First-principles data

Q: What does optB88-vdW give for tetragonal CsRbCd₂Sb₂ in P4mm, No. 99?
A: The volume of the unit cell (6 atoms) is 220.8 Å³.

Task: estimate the PET-OMat-S (machine-learned potential) result for monoclinic ZnSnO₃ in C2/m, No. 12.
Answer: unit-cell volume (Z = 4) 255.8 Å³